Simulation summary

Q: What does r2SCAN+rVV10 give for Sr₃Ge₂N₂ (P2₁/m)?
A: The volume of the unit cell is 308.4 Å³, the number of atoms in the cell is 14 and the volume per atom is 22.03 Å³.

Q: What does r²SCAN give for TiMnCoGe (P42/mmc)?
A: The volume of the conventional unit cell (8 atoms) is 103.4 Å³ and the volume per atom is 12.93 Å³.

Q: What does PET-MAD-S 1.6 (machine-learned potential) give for Ag3CuBr8 (R-3m)?
A: The volume of the conventional unit cell (hexagonal axes, 36 atoms) is 919.5 Å³ and the volume per atom is 25.54 Å³.

Q: What does PBEsol give for Cu₃Si (P-6m2)?
A: The unit cell volume is 47.55 Å³, the number of atoms in the cell is 4 and the volume per atom is 11.89 Å³.

Task: estimate the PBEsol result for TlMgGaCl₆ (P312).
Answer: volume of the unit cell 243.1 Å³ and number of atoms in the cell 9

Q: What does SevenNet-l3i5 (machine-learned potential) give for BaSrLa2F10 (I4/mmm)?
A: The volume of the conventional unit cell is 434.0 Å³ and the number of formula units Z is 2.

Task: estimate the r²SCAN result for PtCuAs (C2/m).
Answer: unit-cell volume 193.2 Å³, number of formula units Z 4 and volume per atom 16.10 Å³

Q: What does PBEsol give for CdHfN₂ (I4₁/amd)?
A: The conventional cell volume is 200.4 Å³ and the number of formula units Z is 4.

Q: What does LDA give for GeO (P4/nmm)?
A: The cell volume V is 52.41 Å³, the number of formula units Z is 2 and the volume per atom is 13.10 Å³.

Q: What does AM05 give for Ni₃Si (Pm-3m)?
A: The volume of the unit cell (Z = 1) is 41.50 Å³.

Task: estimate the r2SCAN+rVV10 result for CaAl₂TaS₆ (P-1).
Answer: conventional cell volume (Z = 8) 1743 Å³ and volume per atom 21.79 Å³

Q: What does PET-MAD-S 1.6 (machine-learned potential) give for K (Fm-3m)?
A: The unit cell volume (4 atoms) is 306.8 Å³.

Q: What does r²SCAN give for LaCu4P3 (P4/nmm)?
A: The unit cell volume is 245.9 Å³ and the number of atoms in the cell is 16.

Task: estimate the PBEsol result for CaNi₂P₂ (I4/mmm).
Answer: volume of the conventional unit cell (10 atoms) 138.4 Å³

Task: estimate the MACE-MPA-0 (machine-learned potential) result for WNb6 (Fmmm).
Answer: unit cell volume 501.9 Å³, number of atoms in the cell 28 and volume per atom 17.92 Å³

Q: What does r²SCAN give for Rb2TeCl4I2 (I4/m)?
A: The unit cell volume is 653.5 Å³ and the number of formula units Z is 2.

Q: What does PBE give for Lu₂AlGaO₆ (R3)?
A: The unit cell volume (hexagonal axes) is 344.7 Å³ and the number of formula units Z is 3.

Q: What does r2SCAN+rVV10 give for C2H7AsO2 (C2/c)?
A: The cell volume is 891.8 Å³, the number of atoms in the cell is 96 and the volume per atom is 9.290 Å³.

Task: estimate the LDA result for MgZnO₂ (Pmc2₁).
Answer: conventional cell volume 90.81 Å³, number of formula units Z 2 and volume per atom 11.35 Å³

Task: estimate the r²SCAN result for LiNi16Si24Te8 (R-3m).
Answer: volume of the conventional unit cell (hexagonal axes) 2377 Å³ and number of atoms in the cell 147

Task: estimate the r²SCAN result for Ta₅NbMn₄ (P4/mmm).
Answer: unit cell volume 149.4 Å³, number of formula units Z 1 and volume per atom 14.94 Å³

Q: What does r²SCAN give for GeAl₂S₄ (C2/m)?
A: The conventional cell volume (14 atoms) is 267.3 Å³ and the volume per atom is 19.09 Å³.

Q: What does r²SCAN give for TaPt₅ (P-62m)?
A: The volume of the conventional unit cell (6 atoms) is 93.38 Å³.

Task: estimate the r²SCAN result for Sr₂Cu₄BiAs₃ (P-4m2).
Answer: unit-cell volume 200.6 Å³ and number of atoms in the cell 10